Simulation summary

triclinic Ag₂Hg₂P₂Se₅S₃ (No. 1) by PBEsol+D3(BJ) (remark: doubtful: it includes the strain energy of another functional's geometry) => formation energy -0.14 eV/atom
Co7RhNi2 (P3m1) by SevenNet-l3i5 (machine-learned potential) => formation energy 0.02 eV/atom
rhombohedral RbNiPO₄ (No. 148) by r²SCAN+U => formation energy -2.21 eV/atom
orthorhombic Ag₂HgGeS₂Te₂ (No. 39) by DFT (r2SCAN) => formation energy -0.18 eV/atom